Simulation summary

Crystal; Space group; System; Functional; Remark; Result; measured
KN5; Pnma; -; r2SCAN; -; "nearest-neighbour N–N distance 1.32 Å; shortest K–N bond length 2.89 Å"; -
CaSc2TiO6; R3; missing oxygen atom, 9b (0.08, 0.71, 0.28); r2SCAN with HSE06 band edges; further charges may be stable; "ZPL position for hole capture by a center of charge +1 3.49 eV; E_rel (h⁺ capture at q = +1) 1.01 eV; mean energy of the phonons coupled to hole capture by a centre of charge +1 61 meV; Huang–Rhys factor S (lower bound, hole capture, q = +1) 16.5; classical barrier ΔE_b for non-radiative hole capture in the +1 charge state 1.53 eV; peak photon energy emitted if hole capture by the +1 charge state is radiative 2.48 eV"; -
AgCu2Al; Pm; substitutional gold impurity at the silver site (next to 2 Ag, 5 Al and 5 Cu), 12.5% Au doping; PBEsol; -; near-Fermi-level density of states (DOS, window half-width ≈ 0.4 eV) 0.281 states/eV per atom; -
Rb2CuPS4; Fddd; -; HSE06; -; calculated band gap 2.8 eV; -
CrPTe3; C2/m; (001) biaxial strain, ε = +1%; LDA; -; "near-Fermi-level density of states (DOS, window half-width ≈ 0.2 eV) 0.352 states/eV per atom; spin polarization ratio near the Fermi energy 1.07 %; highest spin moment of any atom 3.276 Bohr magnetons"; -
Ti2VO5(OH); P21/c; -; r2SCAN+U; -; E_f -2.8 eV/atom; -
GeVTe3; R-3; -; r2SCAN+rVV10; -; bulk modulus −V(∂P/∂V) 20.9 GPa; -
RbTlNiCl6; P312; -; r2SCAN+U+rVV10; -; "centre of gravity of the occupied Ni 3d states with respect to the top of the valence band -2.77 eV; number of 3p electrons per chlorine atom in filled states 5.5; centre of gravity of the occupied Cl 3p states with respect to the top of the valence band -1.42 eV"; -
Ba2ZnSnS5; Cmc2_1; -; r2SCAN+rVV10; -; atomic volume 25 Å³/atom; -
ZnMnIrO6; P-31c; -; r2SCAN+U; -; "number of 2p electrons per oxygen atom in filled states 4.9; centre of gravity of the occupied O 2p states with respect to the top of the valence band -3.53 eV"; -
AlN (10-10) on a HfGeO4 (001) substrate; -; -; r2SCAN+rVV10; -; "work of separation 1.47 J m⁻²; shortest film–substrate distance 1.81 Å; interface dipole 0.00934 eV"; -
CrTi3Te8; R-3m; -; r2SCAN+rVV10; -; "G 13.2 GPa; modulus of elasticity 34.3 GPa; Poisson's coefficient ν 0.30; mass per unit volume 6.03 g/cm^3; bulk modulus −V(∂P/∂V) 26.8 GPa; A_U 2.0"; -
La3Mg2Ag4; C2/m; -; r2SCAN; -; "La 5d PDOS at E_F (states/eV/La atom) 1.04; La 4f PDOS at E_F (states/eV/La atom) 0.12; Ag 4d PDOS at E_F (states/eV/Ag atom) 0.036"; -
ZrIr2 on ZnO(000-1); -; -; r2SCAN; -; interfacial energy σ -1.86 J m⁻²; -
LaRuSn2; Cmcm; 119Sn nuclear gamma resonance (NGR) spectrum; r2SCAN; -; mean IS (vs. CaSnO3 or SnO2) 1.79 mm/s; -
Mg2SiO4; P-3m1; (0001) biaxial strain, ε = +1%; DSH; -; calculated direct gap E_g,dir 8.709 eV; unstrained Mg2SiO4 (forsterite, Pnma): band gap 8.8 eV (298 K, approximate value)
stannite CuZn2GaSe4; I-42m; -; r2SCAN; -; "electric field gradient V_zz at Cu 1.08 ×10²¹ V/m²; EFG asymmetry (Cu) 0.00; Cu quadrupolar coupling constant C_Q (absolute value) 5.75 MHz; highest nuclear quadrupole resonance frequency of copper 2.88 MHz; electric field gradient V_zz at Zn -0.141 ×10²¹ V/m²; EFG asymmetry (Zn) 0.00"; -
Ba3Zn7O10; Pmmm; -; r2SCAN; -; E_f -1.9 eV/atom; -
V4O5F7; P1; -; r2SCAN+U; -; "shortest V–O bond length 1.63 Å; shortest V–F bond length 1.91 Å"; -
LaMnF7; P2_1/c; -; HSE06; -; largest unsigned sphere-projected magnetic moment among manganese sites 2.52 Bohr magnetons; -
TiW2O8; P-3m1; -; optB86b-vdW; -; exfoliation energy 36.0 meV/Å²; -
Cs2ZnClI3; Immm; fixed Cs2CdClI3 cell; r2SCAN0; -; calculated direct gap E_g,dir 3.986 eV; -
Mg2ZnSSe2; Cmc2_1; -; PBEsol; -; E_f -1.1 eV/atom; -
ThNCl; P4/nmm; -; the Bethe-Salpeter equation for an X-ray absorption spectrum (on r2SCAN's bands); -; Bethe–Salpeter Cl 1s photoabsorption cross section at the lowest-energy peak 0.22 Mb; -